When Hf₃Co₂Rh (space group P4/mmm) is calculated with r2SCAN meta-GGA, the ΔE_f is -0.6 eV per atom.
When Ca₂FePdO₆ (space group P2₁/c) is calculated with r2SCAN meta-GGA, the ΔE_f is -1.9 eV per atom.
We ran r²SCAN+U on Ruddlesden-Popper BaLa₂Fe₂O₇ and found that its ΔE_f is -2.9 eV per atom.
When In₃Ti₂Cl₉ (space group Cmc2₁) is calculated with r²SCAN+U+rVV10, the ΔE_f is -1.5 eV per atom.
When Zr₂AuNiCu₂In₂ (space group P-4m2) is calculated with r²SCAN+rVV10, the ΔE_f is -0.4 eV per atom.
When Ba₁₃GeO₁₄ (space group P2₁/m) is calculated with r2SCAN meta-GGA, the ΔE_f is -2.7 eV per atom.
We ran r²SCAN+U on SrFeP2O7 (space group P21/c) and found that its ΔE_f is -2.7 eV per atom.
When Zr2Nb3Cd5 (space group Amm2) is calculated with r2SCAN meta-GGA, the ΔE_f is 0.0 eV per atom.